DFT results

At the vdW-DF2 level, SrPtNi intermetallic (#74) shows a volume of the conventional unit cell (Z = 4) of 246.3 Å³.
At the DFT (PBE) level, O5 Sb1 Ta1 (#51) shows a volume of the conventional unit cell (Z = 2) of 202.9 Å³ and a volume per atom of 14.50 Å³.